At the DFT (PBEsol) level, the lead mercury selenide Pb₃HgSe₄ [R3m, no. 160] shows a unit cell volume (hexagonal axes) of 844.4 Å³ and a number of formula units Z of 3. At the r2SCAN+U level, CuCoO3 [R-3] shows a unit cell volume (hexagonal axes, Z = 6) of 270.0 Å³ and a volume per atom of 9.000 Å³.